Simulation summary

formula	theory	remark	static dielectric constant ε0
a-B24.8Si8.7Na7.9O58.6	r2SCAN	a learned potential made the glass	4.708
a-Hf18.8Al9.4La9.4O55.5N6.9	r2SCAN	a learned potential made the glass	20.474
amorphous Nb78La8Ta8Si6 oxide	r2SCAN	a learned potential made the glass	20.403
amorphous Si93Al7 oxynitride with 37% N	r2SCAN	a learned potential made the glass	5.394
amorphous germanium-arsenic-tellurium-selenium (24 at.% Ge, 39 at.% As, 19 at.% Te and 18 at.% Se)	r2SCAN	a learned potential made the glass	18.1
a-Hf23.3Al8.5Sc3.5O64.7	r2SCAN	a learned potential made the glass	17.4
amorphous Zn76In16Sn8 oxide	r2SCAN	a learned potential made the glass	13.470
a-Ga12.7Zn12.3In8.9Al8.5O57.5	r2SCAN	a learned potential made the glass	12.366